Crystal	Space group	Case	Theory	Remark	Result
C23H16S	P-1	-	r2SCAN+rVV10	-	heat of formation 0.01 eV atom⁻¹
Cs₃Te₂₂(001)	I4/m, No. 87	-	r2SCAN	-	specific surface energy 0.13 J m⁻²
YWN₂	P1̄, No. 2	temperature: 300, grain: 20	Boltzmann equation in r2SCAN	without scattering by electrons	r2SCAN BTE lattice thermal conductivity at room temperature, averaged over x, y and z 13.37 W m⁻¹ K⁻¹; smallest eigenvalue of the κ_L tensor at room temperature (r2SCAN-BTE) 10.94 W m⁻¹ K⁻¹; ratio of κ_L in the most conductive direction to that in the least conductive at room temperature (Boltzmann transport, r²SCAN) 1.38; r2SCAN orientationally averaged lattice thermal conductivity κ_lat for 20 nm grains at room temperature 4.83 W m⁻¹ K⁻¹
Gd₂Li₂In	P4/mbm, No. 127	-	PBEsol	-	K_0 37 GPa
Zr₂Pt₂GaSb	I4̄2d, No. 122	-	PET-OMat-S (machine-learned potential)	-	K_0 136 GPa
HfNb₂Zn₆	R3̄m, No. 166	-	r2SCAN	-	calculated energy gap including spin-orbit interaction 0.00 eV
vacancy-ordered double perovskite potassium hexachloropalladate(IV)	-	-	r2SCAN with spin–orbit coupling	-	split-off energy Δ_so 0.068 eV; SOC-induced valence-band spin splitting 0.00 meV; spin-splitting coefficient α_VB 0.00 eV Å; spin splitting Δ_CB 0.00 meV; linear spin-splitting coefficient of the conduction band 0.00 eV Å
Ba₃La₃Cu₆O₁₄	Fmm2, No. 42	-	r2SCAN	-	Ba-5d N(E_F) per eV per Ba atom 0.008; La-5d N(E_F) per eV per La atom 0.006; La-4f N(E_F) per eV per La atom 0.003; Cu-3d N(E_F) per eV per Cu atom 0.11; O-2p N(E_F) per eV per O atom 0.049